DFT results

| Formula | Space group | Method | Difference between the direct and fundamental band gaps (HSE06+SOC) [eV] | E$_g$(HSE06) − E$_g$(HSE06+SOC) [eV] |
|---|---|---|---|---|
| Ag2BeSnTe4 | I-42m | HSE06 with spin-orbit coupling | 0.00 | 0.22 |
| AuTaO$_3$ | C2/m, No. 12 | HSE06 with spin-orbit coupling | 0.00 | 0.16 |
| α-SnS | - | HSE06 with spin-orbit coupling | 0.30 | 0.02 |
| MgHg$_2$CdTe$_4$ | I$\bar{4}$2m, No. 121 | HSE06 with spin-orbit coupling | 0.00 | 0.29 |